Simulation summary

r²SCAN predicts that monoclinic NiCuZn₄ (C2/m) has an average Bader volume of Ni of 12.6 Å3, an average Bader volume of Cu of 12.8 Å3 and an average Bader volume of Zn of 12.6 Å3.

r²SCAN gives the (10-1) surface of LiBa2ReN4 (P21/m) (ending in Ba over Li) a surface energy of 0.34 J/m2.

r2SCAN+rVV10 gives rhombohedral Bi₂SnTe₄ (R-3m) an E_form of -0.28 eV/atom. In experiments on it, the formation enthalpy is -170.5 kJ/mol (298 K, EMF).

r²SCAN gives tetragonal RaTa₇O₉ (P4/mmm) a volume per atom of 12.9 A^3/atom.

r2SCAN+rVV10 with HSE06 band edges gives monolayer InSe on Au(110) (remark: this method failed a lab check: a barrier's change between two contacts, against spectra) a Schottky barrier height for electrons of 0.304 eV and a Schottky barrier height for holes of 2.108 eV.

r2SCAN+U predicts that Ba3CrZr2O9 (C2/m) has a bandgap pressure coefficient αP of -0.1 meV/GPa, a calculated derivative of the band gap with respect to ln V of 0.02 eV, a calculated derivative of the smallest direct gap with respect to ln V of 0.02 eV, a logarithmic volume derivative of the magnetic moment of 0.61 and a hydrostatic bulk modulus of 165 GPa.

r²SCAN predicts that rhombohedral YAuAl₄Si₂ (R-3m) has an EFG tensor eigenvalue Vzz for Y of 0.61 ×10²¹ V/m², an electric field gradient asymmetry η at the yttrium nucleus of 0.00, an EFG tensor eigenvalue Vzz for Si of -1.25 ×10²¹ V/m² and an electric field gradient asymmetry η at the silicon nucleus of 0.00.

r2SCAN+rVV10 predicts that Fm-3m LaS(100) on R-3m RbDyS2(0001) (remark: this method failed a lab check: work of separation) has an ideal work of separation of 0.190 J/m2.

r²SCAN gives Sc3Te2Se (C2/m) an interband part of Im ε(ω) at a photon energy of 3 eV of 5.6 and an interband part of Im ε(ω) at a photon energy of 5 eV of 7.8.

r2SCAN shifted to the HSE06 gap + spin-orbit coupling gives rhombohedral Na₂TlYCl₆ (R-3) a long-wavelength index of refraction of 1.72, a high-frequency dielectric constant of 2.96, a real part of the complex refractive index at 589 nm of 1.75, a Δn(λ → ∞) of 0.006, a birefringence at 589 nm of 0.007 and an Abbe number of 30.

r²SCAN predicts that Mg3Ga5 (Cmcm) has an unscreened free-carrier plasma energy ħω_p of 4.38 eV, a lowest of the three principal unscreened plasma energies of 3.42 eV, an energy of the lowest plasmon mode of 13.48 eV, an αs (opaque sample) of 34 %, a visible light transmittance of a 10 nm film of 7 % and a width of the photon-energy range with hyperbolic dispersion of 0.00 eV.

r2SCAN+rVV10 and r2SCAN predicts that hexagonal ordered MoTe₀.₅Se₁.₅ (P-6m2) (remark: signs depend on the cell's orientation) has a piezoelectric charge coefficient d22 of -0.4 pC/N.

the study of doping limits (r2SCAN, against HSE06's band edges) gives cubic Ba₂MgMoO₆ (Fm-3m) an n-type Fermi-level limit below EC of -0.73 eV and an EF − EV at the p-type doping limit of 1.14 eV.

r2SCAN+U gives monoclinic FeSn(PO₄)₂ (P2₁/m) (at 300 K) a median mean free path (MFP) of heat-conducting phonons of 52 nm, a thermal-conductivity-weighted median phonon group velocity of 2.9 km/s and a median τ of heat-carrying phonons of 17 ps.

r2SCAN+rVV10 with HSE06 band edges predicts that F_Te in tetragonal ZrOTe (P4/nmm) (in the growth that favours it most) (remark: further charges may be stable) has an energy of formation for net charge +1 with the electron chemical potential at the VBM of 0.04 eV and an energy of formation for net charge 0 with the electron chemical potential at the VBM of 1.29 eV.

PBE0-1/3 gives monoclinic Li₄CdN₂ (C2/m) (+2.4% biaxial strain in the (0001) plane, other dimensions held) (remark: doubtful) an imaginary part of the refractive index at 589 nm of 0.000.

r2SCAN+U gives trigonal MgCrF₆ (P312) a magnetic moment of 0.00 μB/atom.

r2SCAN with HSE06 band edges gives Fe_Sc in orthorhombic SrCuScS₃ (Cmcm) (remark: further charges may be stable) a ZPL of the conduction-band-to-defect transition (initial charge state 0) of 1.02 eV, a reorganisation energy λ for electron capture by a centre of charge 0 of 0.32 eV, an average phonon energy ⟨ħω⟩ for electron trapping at a defect of charge 0 of 29 meV, a lower bound to the Huang-Rhys S factor for electron capture at a centre in charge state 0 of 10.9, a classical CC-diagram barrier to nonradiative electron trapping by a defect of charge 0 of 0.39 eV and an emission maximum assuming radiative electron capture by a center of charge 0 of 0.71 eV.

r²SCAN gives YScRhZn (F-43m) a mean Bader charge on yttrium atoms of 1.57 e, a mean Bader charge on scandium atoms of 1.51 e, a mean Bader charge on rhodium atoms of -2.07 e and a mean Bader charge on zinc atoms of -1.01 e.

r²SCAN gives LiBrF4 (C2/c) a nearest-neighbour Br–F distance of 1.91 Å and a nearest-neighbour Li–F distance of 1.95 Å.

rMS-RPBEl predicts that orthorhombic SnAl₂O₄ (Ama2) has a calculated widest gap in the density of states around EF of 3.841 eV and a calculated energy of the lowest unoccupied state relative to the highest occupied state of 3.841 eV.

r²SCAN gives Sc6Zn3Al (P21/m) a mean Bader charge on scandium atoms of 1.27 e, a mean Bader charge on zinc atoms of -1.82 e and a mean Bader charge on aluminum atoms of -2.16 e.

r2SCAN + spin-orbit coupling gives orthorhombic Ba₂InAsS₅ (Cmc2₁) an undoped electrical conductivity over relaxation time at 900 K of 0.00095 ×10¹⁸ per Ω m s.

r2SCAN+rVV10 with HSE06 band edges gives Mg_In in monoclinic In₂Te₂Se (Cc) (site 4a at 0 0.09 0) an acceptor ionization energy (0/−) of 0.05 eV and a transition level ε(0/−) measured down from the CBM of 1.64 eV.

BEEF-vdW predicts that cubic SrCaAuP (F-43m) (remark: without LO-TO splitting) has a top zone-centre optical mode of 154 1/cm.

r2SCAN+rVV10 gives C23H19N3S2 (C2) a mean Bader charge on carbon atoms of 0.10 e, a mean Bader charge on hydrogen atoms of 0.06 e, a mean Bader charge on nitrogen atoms of -1.23 e and a mean Bader charge on sulfur atoms of 0.06 e.

r2SCAN+rVV10 gives tetragonal La₂Sc₂BiSb (I4mm) a nearest-neighbour Sc–Sb distance of 3.06 Å, a nearest-neighbour Sc–Bi distance of 3.13 Å, a nearest-neighbour La–Sb distance of 3.32 Å and a nearest-neighbour La–Bi distance of 3.33 Å.

r²SCAN predicts that tetragonal TiV₅Mo₂ (I4/mmm) has a reflection dip wavelength λ_dip of 440 nm and a R at the reflectance dip of 52 %.

PBEsol gives cubic aluminum vanadate (AlVO₄) (F-43m) an isotropic Poisson ratio (VRH) of 0.393, a longitudinal wave speed cL in a polycrystal of 8.341 km/s, a polycrystalline transverse sound velocity of 3.510 km/s and a Debye temperature from elastic wave velocities of 427.9 K.

r²SCAN predicts that cubic Co₂NbGa (F-43m) has an E_form of -0.05 eV/atom.

r²SCAN predicts that trigonal Nb₂Ru (P-3m1) has an average DOS within approximately ±0.2 eV of the Fermi level of 0.425 states/eV per atom.

r2SCAN+rVV10 predicts that triclinic C₃₀H₄₀CoN₆ (P-1) has an E above hull of 121 meV/atom, a crystal binding energy relative to isolated atoms of 4.74 eV/atom and a volumetric mass density of 1.34 g/cm³.